1. rhombohedral CaSc2TiO6 (space group R-3): BLYP unit cell volume (hexagonal axes, Z = 3) 417.7 Å³
2. rhombohedral Sc2LaAl9 (space group R-3m): PBEsol unit cell volume (hexagonal axes) 670.1 Å³, number of formula units Z 3
3. orthorhombic Fe3CoNi8 (space group Pmmm): MEAM (force field) unit cell volume 134.8 Å³, number of atoms in the cell 12
4. triclinic ZrZnGa22As24 (space group P1): r²SCAN unit cell volume 1104 Å³, number of formula units Z 1